Hf2Pt9Sn (space group P4/mmm, tetragonal) by r2SCAN -> energy above the ground-state hull 0.0 meV atom⁻¹, crystal binding energy relative to isolated atoms 6.50 eV per atom, electronic DOS g(E_F) 0.19 per eV per atom, band-structure Sommerfeld coefficient γ_band 5.3 mJ/(mol K²), calculated density 19.1 g/cc, formation energy E_f calculated with spin–orbit coupling (SOC) -0.876 eV per atom
CuV2Se2S2 (space group F-43m) by r2SCAN -> energy above the ground-state hull 19 meV atom⁻¹, crystal binding energy relative to isolated atoms 4.37 eV per atom, electronic DOS g(E_F) 0.21 per eV per atom, band-structure Sommerfeld coefficient γ_band 3.50 mJ/(mol K²), calculated density 5.01 g/cc
SrLa2Rh9 (space group R-3m, rhombohedral) by r2SCAN -> energy above the ground-state hull 11 meV atom⁻¹, crystal binding energy relative to isolated atoms 5.31 eV per atom, electronic DOS g(E_F) 1.00 per eV per atom, band-structure Sommerfeld coefficient γ_band 28.3 mJ/(mol K²), calculated density 9.87 g/cc
Pd5Bi (space group C2/m, monoclinic) by r2SCAN -> energy above the ground-state hull 0.0 meV atom⁻¹, crystal binding energy relative to isolated atoms 3.99 eV per atom, electronic DOS g(E_F) 0.44 per eV per atom, band-structure Sommerfeld coefficient γ_band 6.30 mJ/(mol K²), calculated density 12.52 g/cc, formation energy E_f calculated with spin–orbit coupling (SOC) -0.154 eV per atom
Ba2PdZn3 (space group Fmmm, orthorhombic) by r2SCAN -> energy above the ground-state hull 39 meV atom⁻¹, crystal binding energy relative to isolated atoms 2.46 eV per atom, electronic DOS g(E_F) 0.55 per eV per atom, band-structure Sommerfeld coefficient γ_band 7.80 mJ/(mol K²), calculated density 5.83 g/cc
Ba4PBr2Cl (space group P2/m, monoclinic) by r2SCAN+rVV10 -> energy above the ground-state hull 29 meV atom⁻¹, crystal binding energy relative to isolated atoms 4.05 eV per atom, electronic DOS g(E_F) 0.42 per eV per atom, band-structure Sommerfeld coefficient γ_band 8.00 mJ/(mol K²), calculated density 4.67 g/cc
Y4AlN3 (space group P6_3/mmc, hexagonal) by r2SCAN -> energy above the ground-state hull 86 meV atom⁻¹, crystal binding energy relative to isolated atoms 5.82 eV per atom, electronic DOS g(E_F) 0.25 per eV per atom, band-structure Sommerfeld coefficient γ_band 4.64 mJ/(mol K²), calculated density 5.05 g/cc
Nd3Ag4Sn4 (space group Immm, orthorhombic) by r2SCAN (remark: 4f levels left out) -> energy above the ground-state hull 0.0 meV atom⁻¹, electronic DOS g(E_F) 0.20 per eV per atom, band-structure Sommerfeld coefficient γ_band 5.3 mJ/(mol K²), calculated density 8.31 g/cc, formation energy E_f calculated with spin–orbit coupling (SOC) -0.608 eV per atom
SrBiMn2O6 (space group Cm, monoclinic) by r2SCAN+U -> energy above the ground-state hull 10 meV atom⁻¹, electronic DOS g(E_F) 0.11 per eV per atom, band-structure Sommerfeld coefficient γ_band 2.6 mJ/(mol K²), calculated density 7.12 g/cc, formation energy E_f calculated with spin–orbit coupling (SOC) -2.072 eV per atom
MgAl2(PO4)3 (space group Cc, monoclinic) by r2SCAN -> energy above the ground-state hull 122 meV atom⁻¹, crystal binding energy relative to isolated atoms 5.58 eV per atom, electronic DOS g(E_F) 0.33 per eV per atom, band-structure Sommerfeld coefficient γ_band 14.2 mJ/(mol K²), calculated density 1.60 g/cc
LaCeHgO2 (space group I4mm, tetragonal) by r2SCAN -> energy above the ground-state hull 0.0 meV atom⁻¹, crystal binding energy relative to isolated atoms 5.46 eV per atom, electronic DOS g(E_F) 0.47 per eV per atom, band-structure Sommerfeld coefficient γ_band 5.50 mJ/(mol K²), calculated density 7.80 g/cc, formation energy E_f calculated with spin–orbit coupling (SOC) -2.678 eV per atom
β-Mg17Al12 by r2SCAN -> energy above the ground-state hull 1 meV atom⁻¹, crystal binding energy relative to isolated atoms 2.51 eV per atom, electronic DOS g(E_F) 0.34 per eV per atom, band-structure Sommerfeld coefficient γ_band 23.2 mJ/(mol K²), calculated density 2.14 g/cc
Ni5Si2 (space group C2/c, monoclinic) by r2SCAN -> energy above the ground-state hull 84 meV atom⁻¹, crystal binding energy relative to isolated atoms 5.05 eV per atom, electronic DOS g(E_F) 0.48 per eV per atom, band-structure Sommerfeld coefficient γ_band 7.91 mJ/(mol K²), calculated density 7.61 g/cc [experiment: Ni5Si2 (hexagonal, P321): density = 7.58 g/cm³]
Pd2AgAu3 (space group P4/mmm, tetragonal) by r2SCAN -> energy above the ground-state hull 22 meV atom⁻¹, crystal binding energy relative to isolated atoms 3.66 eV per atom, electronic DOS g(E_F) 0.40 per eV per atom, band-structure Sommerfeld coefficient γ_band 5.58 mJ/(mol K²), calculated density 15.26 g/cc, formation energy E_f calculated with spin–orbit coupling (SOC) -0.112 eV per atom
NiCu4Zn (space group C2/m, monoclinic) by r2SCAN -> energy above the ground-state hull 43 meV atom⁻¹, crystal binding energy relative to isolated atoms 3.66 eV per atom, electronic DOS g(E_F) 0.38 per eV per atom, band-structure Sommerfeld coefficient γ_band 5.34 mJ/(mol K²), calculated density 9.09 g/cc
Nb4Al2CN (space group P-3m1, trigonal) by r2SCAN -> energy above the ground-state hull 82 meV atom⁻¹, crystal binding energy relative to isolated atoms 6.36 eV per atom, electronic DOS g(E_F) 0.29 per eV per atom, band-structure Sommerfeld coefficient γ_band 5.44 mJ/(mol K²), calculated density 6.58 g/cc
LaRuAsF (space group P4/nmm, tetragonal) by r2SCAN -> energy above the ground-state hull 37 meV atom⁻¹, crystal binding energy relative to isolated atoms 5.63 eV per atom, electronic DOS g(E_F) 0.61 per eV per atom, band-structure Sommerfeld coefficient γ_band 5.72 mJ/(mol K²), calculated density 7.73 g/cc
Cu3MgCr8Se16 (space group R3m, rhombohedral) by r2SCAN -> energy above the ground-state hull 9 meV atom⁻¹, crystal binding energy relative to isolated atoms 3.70 eV per atom, electronic DOS g(E_F) 0.36 per eV per atom, band-structure Sommerfeld coefficient γ_band 23.5 mJ/(mol K²), calculated density 5.49 g/cc
Fe3NiB2 (space group Fmm2, orthorhombic) by r2SCAN -> energy above the ground-state hull 21 meV atom⁻¹, crystal binding energy relative to isolated atoms 5.41 eV per atom, electronic DOS g(E_F) 0.36 per eV per atom, band-structure Sommerfeld coefficient γ_band 5.16 mJ/(mol K²), calculated density 7.62 g/cc
Cu3BrCl3 (space group P6_3/m, hexagonal) by r2SCAN+rVV10 -> energy above the ground-state hull 39 meV atom⁻¹, crystal binding energy relative to isolated atoms 3.15 eV per atom, electronic DOS g(E_F) 0.80 per eV per atom, band-structure Sommerfeld coefficient γ_band 13.23 mJ/(mol K²), calculated density 3.70 g/cc
Ac3Ni2AlO9 (space group P-3m1) by r2SCAN+U -> energy above the ground-state hull 16 meV atom⁻¹, electronic DOS g(E_F) 0.08 per eV per atom, band-structure Sommerfeld coefficient γ_band 2.7 mJ/(mol K²), calculated density 9.10 g/cc, formation energy E_f calculated with spin–orbit coupling (SOC) -2.861 eV per atom
Y4SbAsSe2 (space group P2/m) by r2SCAN+rVV10 -> energy above the ground-state hull 22 meV atom⁻¹, crystal binding energy relative to isolated atoms 5.43 eV per atom, electronic DOS g(E_F) 0.36 per eV per atom, band-structure Sommerfeld coefficient γ_band 6.80 mJ/(mol K²), calculated density 5.81 g/cc, formation energy E_f calculated with spin–orbit coupling (SOC) -1.853 eV per atom
Sc3CSbN (space group P-3m1, trigonal) by r2SCAN -> energy above the ground-state hull 93 meV atom⁻¹, crystal binding energy relative to isolated atoms 5.72 eV per atom, electronic DOS g(E_F) 0.24 per eV per atom, band-structure Sommerfeld coefficient γ_band 3.36 mJ/(mol K²), calculated density 4.96 g/cc, formation energy E_f calculated with spin–orbit coupling (SOC) -1.218 eV per atom
LaPt2Al3 (space group P6/mmm, hexagonal) by r2SCAN -> energy above the ground-state hull 76 meV atom⁻¹, crystal binding energy relative to isolated atoms 5.39 eV per atom, electronic DOS g(E_F) 0.49 per eV per atom, band-structure Sommerfeld coefficient γ_band 6.96 mJ/(mol K²), calculated density 9.09 g/cc, formation energy E_f calculated with spin–orbit coupling (SOC) -1.030 eV per atom